Calculations on orthorhombic V<sub>3</sub>WRu<sub>2</sub> (Cmmm) with DFT (r2SCAN) yield a modulus of rigidity (G) of 121 GPa, a Young's modulus E of 315 GPa, a transverse contraction ratio of 0.30, a theoretical density of 10.9 g cm⁻³, a hydrostatic bulk modulus of 269 GPa and a universal elastic anisotropy index of 0.10.